First-principles data

We ran MACE-MPA-0+D3(BJ) (machine-learned potential) on Mo3S5Se (Cm) and found that its volume of the conventional unit cell is 323.7 Å³ and its number of atoms in the cell is 18. We ran r2SCAN+U on N2NiO6 (R-3) and found that its unit cell volume (hexagonal axes, Z = 12) is 1182 Å³. When In2Pt (Fm-3m) is calculated with PET-OMAD-S (machine-learned potential), the unit cell volume (12 atoms) is 259.0 Å³. We ran r2SCAN+rVV10 on Y3As2Te (P-3m1) and found that its cell volume V is 155.5 Å³, its number of formula units Z is 1 and its volume per atom is 25.91 Å³. When HfRh2Sc (Fm-3m) is calculated with r2SCAN, the unit cell volume is 270.5 Å³ and the number of formula units Z is 4. We ran PBEsol on AsBeK4P (R3m) and found that its unit cell volume (hexagonal axes) is 679.4 Å³ and its number of formula units Z is 3. We ran HSE06 on Cl6SnZr (R-3) and found that its unit-cell volume (hexagonal axes, Z = 3) is 702.3 Å³ and its volume per atom is 29.26 Å³. When K2CdCl2Br2 (I4/mmm) is calculated with PBEsol, the unit-cell volume is 432.1 Å³ and the number of atoms in the cell is 14. When O4RuTi (Cmmm) is calculated with r2SCAN, the volume of the conventional unit cell (12 atoms) is 126.6 Å³. When CsPuRuO6 (P-1) is calculated with r2SCAN, the volume of the unit cell is 295.7 Å³ and the number of atoms in the cell is 18. We ran r2SCAN on BiFI2La (P-3m1) and found that its volume of the unit cell is 343.5 Å³ and its number of atoms in the cell is 10. When GdOsGa3 (Pm-3m) is calculated with r2SCAN, the volume of the conventional unit cell is 264.3 Å³ and the number of atoms in the cell is 15. We ran MACE-MPA-0 (machine-learned potential) on HfZr2SiO8 (I-4) and found that its unit cell volume (24 atoms) is 264.7 Å³. We ran r2SCAN on Al6ScTi (Fm-3m) and found that its unit-cell volume is 519.0 Å³, its number of atoms in the cell is 32 and its volume per atom is 16.22 Å³. When Sr3LaAlNb4SiO14 (P21) is calculated with r2SCAN, the volume of the unit cell (Z = 2) is 644.6 Å³ and the volume per atom is 13.43 Å³. When Al5As2GaNP3 (Pm) is calculated with PBEsol+D3(BJ), the unit cell volume (Z = 1) is 227.5 Å³ and the volume per atom is 18.96 Å³.